Calculated properties

| crystal | symmetry | functional | ΔE_hull [meV/atom] | energy of cohesion [eV per atom] | density of states at the Fermi level [per eV per atom] | bare Sommerfeld coefficient [mJ/(mol K²)] | density [g cm⁻³] | spin-orbit-corrected formation energy per atom [eV per atom] |
|---|---|---|---|---|---|---|---|---|
| monoclinic hafnium titanium carbide (Hf2Ti2C3) | #12 | DFT (r2SCAN) | 13 | 7.38 | 0.34 | 5.60 | 8.91 | -0.962 |